Simulation summary

Q: What does DFT (LDA) give for NbTaMo₄ (Cmmm) (shear strain of +4.5% between the [100] and [001] directions)?
A: The mean density of states in a window of roughly ±0.2 eV centred on EF is 0.463 states/eV per atom, the energy difference ΔE with respect to the unstrained lattice is 15.12 meV/atom and the τ is 6.759 GPa.

Q: What does HISS give for TaMoW₂ (Fm3̄m) (remark: doubtful)?
A: The mean density of states in a window of roughly ±0.2 eV centred on EF is 0.288 states/eV per atom.